Simulation summary

ZrFeCo (Imma, No. 74) was studied in r²SCAN, where its ħω_p (intraband, unscreened) equals 3.53 eV, its smallest principal Drude plasma energy ħω_p equals 3.45 eV, its lowest plasmon energy equals 17.05 eV, its percentage of solar radiation absorbed by an opaque slab equals 40 %, its luminous transmittance T_lum for a 10 nm thin film equals 16 % and its width of the hyperbolic frequency range equals 0.00 eV.
AuGe5Se4 (I4/mmm, No. 139) was studied in r²SCAN, where its ħω_p (intraband, unscreened) equals 4.71 eV, its smallest principal Drude plasma energy ħω_p equals 4.45 eV, its lowest plasmon energy equals 7.79 eV, its −ε′/ε″ (633 nm) equals 0.10, its percentage of solar radiation absorbed by an opaque slab equals 33 % and its luminous transmittance T_lum for a 10 nm thin film equals 9 %.
SrCu3Au2 (P6/mmm, No. 191) was studied in r²SCAN, where its ħω_p (intraband, unscreened) equals 5.98 eV, its smallest principal Drude plasma energy ħω_p equals 4.72 eV, its −ε′/ε″ (633 nm) equals 0.81, its percentage of solar radiation absorbed by an opaque slab equals 31 %, its luminous transmittance T_lum for a 10 nm thin film equals 39 % and its width of the hyperbolic frequency range equals 0.00 eV.
Ba2NiAsN (P4/mmm, No. 123) was studied in r²SCAN, where its ħω_p (intraband, unscreened) equals 3.90 eV, its smallest principal Drude plasma energy ħω_p equals 0.75 eV, its lowest plasmon energy equals 9.33 eV, its interband absorption onset energy equals 0.89 eV and its percentage of solar radiation absorbed by an opaque slab equals 56 %.
Within r²SCAN, LaCdTl (P63/mmc) is found to have a ħω_p (intraband, unscreened) of 3.11 eV, a smallest principal Drude plasma energy ħω_p of 3.01 eV, a lowest plasmon energy of 10.34 eV, a −ε′/ε″ (633 nm) of 0.06, a percentage of solar radiation absorbed by an opaque slab of 44 % and a luminous transmittance T_lum for a 10 nm thin film of 25 %.
Within r²SCAN, Y2AgSn3 (Fmmm, No. 69) is found to have a ħω_p (intraband, unscreened) of 3.40 eV, a smallest principal Drude plasma energy ħω_p of 3.01 eV, a lowest plasmon energy of 13.30 eV, a −ε′/ε″ (633 nm) of 0.26, a percentage of solar radiation absorbed by an opaque slab of 37 % and a luminous transmittance T_lum for a 10 nm thin film of 21 %.
Y4Pd3Al (Pmm2, No. 25) was studied in r²SCAN, where its ħω_p (intraband, unscreened) equals 3.11 eV, its smallest principal Drude plasma energy ħω_p equals 1.96 eV, its lowest plasmon energy equals 12.11 eV, its −ε′/ε″ (633 nm) equals 0.27, its percentage of solar radiation absorbed by an opaque slab equals 40 % and its luminous transmittance T_lum for a 10 nm thin film equals 34 %.
Within r²SCAN, FeNi3Al4 (P4/mmm, No. 123) is found to have a ħω_p (intraband, unscreened) of 4.61 eV, a lowest plasmon energy of 18.48 eV, a −ε′/ε″ (633 nm) of 0.27, a percentage of solar radiation absorbed by an opaque slab of 40 %, a luminous transmittance T_lum for a 10 nm thin film of 38 % and a mean interband ε″ (800–2500 nm) of 32.